DFT results

Calculations on a substitutional fluorine impurity at the oxygen site (FO) (site 1 of 3) in Li3MnO4 (Pmn21) (x_F = 12.5%) with r2SCAN+rVV10 yield a net spin moment of the cell of 5 μB and a largest spin moment on one atom of 2.428 μB.
With r2SCAN+rVV10, we obtain for InSnS2 (P4/mmm) a volume of 23.2 Å³ per atom.
Calculations on LiTlPb2Br6 (R3) with r2SCAN shifted to the HSE06 gap + spin-orbit coupling yield a refractive index at long wavelengths of 2.20, an electronic permittivity of 4.83, a refractive index at 589 nm of 2.38, a birefringence at long wavelengths of 0.018, a birefringence at 589 nm of 0.018 and an onset of direct absorption at 1 per μm of 2.53 eV.
With r2SCAN+rVV10, we obtain for MgZrAs2Se6 (P-3m1) a density of 5.17 g/cm³, an energy above competing phases of 43 meV/atom and a cohesive energy of 3.81 eV/atom.
With HSE06, we obtain for YSi2 (Fddd) a calculated band gap of 0.00 eV. Experiment gives YSi2 (phase not stated) a band gap of 0 eV (metallic, no gap).
With PBEsol, we obtain for a substitutional nickel impurity at the palladium site (NiPd) (12-fold site) in La3Pd5Si (C2/m) (1 of 20 replaced) a substitution energy of 0.91 eV.
Calculations on Ag2HgSnTeS3 (Cm) with r2SCAN+rVV10 yield an elastic constant (C46) of -0.5 GPa.
With r2SCAN, we obtain for Sc5PdAu4 (P4/mmm) a calculated band gap of 0.00 eV.